formula & space group & system & method & remark & result \\
\hline
AlGaSr2 & R3m & - & HSE06+D3(BJ) & - & bulk elastic modulus 29 GPa \\
calcite-type VBO3 & R-3c & start: r²SCAN & spin-polarised G0W0 from r2SCAN (with r2SCAN+U's spin-orbit coupling added) & - & CBM exchange splitting Δex (G₀W₀/r²SCAN + SOC) 1.32 eV; spin-orbit-corrected offset of the lowest empty d level above EC in single-shot GW starting from r2SCAN 0.00 eV \\
CdO3Pb & Pnma & hole transport & r2SCAN with spin–orbit coupling & The undoped crystal's own electrons and holes change the coefficient by 10 μV/K or more up to 10¹⁹ per cm³ at 300 K, up to 10²⁰ at 600 K and up to 10²¹ at 900 K, and the second set's often at heavier doping and lower temperature too. Those values, of which some even have their sign reversed, hang on the gap, and on giving electrons and holes the same relaxation time. r2SCAN usually makes a gap too narrow & thermoelectric power at 600 K and a carrier density of 1e+18 cm⁻³ -129 uV/K; thermoelectric power at 600 K and a carrier density of 1e+19 cm⁻³ -129 uV/K; thermoelectric power at 600 K and a carrier density of 1e+21 cm⁻³ 262 uV/K \\
monoclinic fergusonite-type HoNbO4 & - & calculated at 600 K & r²SCAN & - & cubic force at classical thermal amplitudes (% of harmonic) 20; percent of heat-carrying phonon scattering due to four-phonon processes 14; tunnelling contribution as a percentage of thermal conductivity 22 \\
amorphous Co36Fe31P25Nb8 & - & - & r²SCAN & a learned potential made the glass & ρ 7.547 g cm⁻³; ⟨CN⟩ 11.801; mean bond length ⟨d⟩ 2.552 Å; E_form -0.229 eV per atom \\
Hf4CN3 & R-3m & - & r²SCAN & - & resistivity × MFP, worst axis 11.9 ×10⁻¹⁶ Ω m² \\
delafossite CuAlO2 & R-3m & (01-12) surface, ending in O over CuAl, from the bulk band edges & HSE & - & E_vac − E_CBM 2.3 eV \\
CNb2S MAX phase & - & dilute O_C & r²SCAN & with a chemical potential of -1.2 eV for the replaced atom & solution enthalpy referenced to the pure solute element -2.46 eV \\
Y2Zr8O19 & P-4m2 & (001) surface, ending in O over Zr, O and O, from the bulk band edges & HSE & - & E_vac − E_CBM 4.7 eV \\
Ba4I4Si & C2/m & - & r2SCAN+rVV10 & - & energy spacing of the two uppermost valence bands 0.20 eV \\
InAl3Sb4 & P-43m & interstitial H & r2SCAN, against HSE06's band edges & - & defect donor level below the conduction band edge 0.90 eV; ionization energy of the deepest defect level, measured from the nearer band edge 0.60 eV; EA − EV 0.60 eV; ΔE_form(H_i, q = +1) at the VBM 1.33 eV \\
GaIn3O6 & R-3 & - & ensemble Monte Carlo (on r2SCAN's valleys corrected by HSE06) & - & peak drift velocity vp of electrons 2.81 10⁷ cm/s; field strength at which the electron drift velocity rises to 90% of its maximum 220 kV/cm; Monte Carlo electron mobility along the field 490 cm² V⁻¹ s⁻¹; average carrier energy for electrons under a 300 kV/cm applied field 0.959 eV; transient electron drift velocity averaged over the initial 50 nm at 300 kV/cm 2.76 10⁷ cm/s; v_drift (electrons, F = 300 kV/cm) 2.80 10⁷ cm/s \\